Computed values

1. VRh (space group P2/m), +2% biaxial strain in the (001) plane: r2SCAN longest V bond length in the first coordination shell 2.809 Å, ε_⊥ (normal to the (001) plane) -1.598 %